DFT results

SnAuBa (100) in #44, 4.9 Å thick layer
functional: DFT-PBEsol
CBM depth below vacuum: 2.9 eV

Hf₂Ba₃S₇ (100) in #139, outermost layer Hf2Ba3S7, subsurface Hf2Ba3S7, from the bulk band edges
functional: r²SCAN+rVV10
CBM depth below vacuum: 4.0 eV

marcasite-type FeP₂ (010) in #58, outermost layer P, subsurface Fe, from the bulk band edges
functional: DFT-r2SCAN
CBM depth below vacuum: 5.3 eV

Ga₂Sr₃P₄ (110) in #15, outermost layer Sr, subsurface P, from the bulk band edges
functional: DFT-HSE06
CBM depth below vacuum: 1.5 eV

Ba3Sc2Bi4 in C2/m, (010) surface, 9.9 Å film
functional: HISS
CBM depth below vacuum: 3.1 eV

B-type AlP3O9 in P21/c, (100) surface, ending in 2 O over Al, from the bulk band edges
functional: DFT-r2SCAN
CBM depth below vacuum: 1.5 eV

CaSc2O4 in Pnma, (100) surface, ending in Ca over O, from the bulk band edges
functional: DFT-HSE06
CBM depth below vacuum: 0.2 eV

IrBaSbO₆ (10-11) in #149, outermost layer 2 O, subsurface Sb, from the bulk band edges
functional: DFT-r2SCAN
CBM depth below vacuum: 5.1 eV

MoK₂OCl₅ (011) in #62, outermost layer KCl, subsurface Cl and OCl, from the bulk band edges
functional: r²SCAN+rVV10
CBM depth below vacuum: 4.2 eV

V₄NiS₈ (20-1) in #12, outermost layer a half-occupied layer of Ni, subsurface S, 2 S, S and V, from the bulk band edges
functional: DFT-r2SCAN
CBM depth below vacuum: 5.2 eV

LaFe3(BO3)4 in R32, (10-11) surface, ending in O over O and Fe, from the bulk band edges
functional: r²SCAN+U
CBM depth below vacuum: 4.7 eV

hexagonal YH3O3 in P63/m, (0001) surface, 8.7 Å film
functional: DFT-r2SCAN
CBM depth below vacuum: 1.1 eV

HfZrO4 in I41/a, (001) surface, ending in 2 O over HfZr, from the bulk band edges
functional: DFT-r2SCAN
CBM depth below vacuum: 3.4 eV

GaIn₃O₆ (21-34) in #148, outermost layer InO, subsurface InO₂, from the bulk band edges
functional: DFT-HSE06
CBM depth below vacuum: 4.2 eV

La3MgAlS7 in P63, (11-20) surface, ending in La over LaS2, from the bulk band edges
functional: DFT-r2SCAN
CBM depth below vacuum: 1.7 eV

cubic Si₃N₄ (111), outermost layer a half-occupied layer of Si, subsurface Si and 4 N, from the bulk band edges
functional: DFT-r2SCAN
CBM depth below vacuum: 2.0 eV
measured: Si3N4 (amorphous): surface electron affinity = 2 eV

BiSrSe₂F (112) in #129, outermost layer Se (out of SrSe), subsurface Bi, a half-occupied layer of F, Se, Sr (out of SrSe) and SrSe, from the bulk band edges
functional: r²SCAN+rVV10
CBM depth below vacuum: 4.4 eV

GaLaOS₂ (011) in #57, outermost layer GaS, subsurface La, from the bulk band edges
functional: DFT-r2SCAN
CBM depth below vacuum: 3.0 eV

HgAg₂SiSeTe₃ (010) in #8, 4.4 Å thick layer
functional: DFT-PBEsol
CBM depth below vacuum: 3.8 eV

MnK₂P₂S₆ (010) in #14, outermost layer K, subsurface S, from the bulk band edges
functional: DFT-HSE06
CBM depth below vacuum: 1.7 eV

α-As2Te3 in C2/m, (001) surface, ending in As over Te, from the bulk band edges
functional: r²SCAN+rVV10
CBM depth below vacuum: 4.3 eV

ZnHgMgTe₃ (010) in #8, 4.5 Å thick layer
functional: BEEF-vdW
CBM depth below vacuum: 3.6 eV

CuPdBiSe3 in P212121, (001) surface, 13.3 Å film
functional: DFT-PBEsol
CBM depth below vacuum: 4.7 eV

In2GaP2As in I-4m2, (100) surface, 8.2 Å film
functional: DFT (LDA)
CBM depth below vacuum: 4.1 eV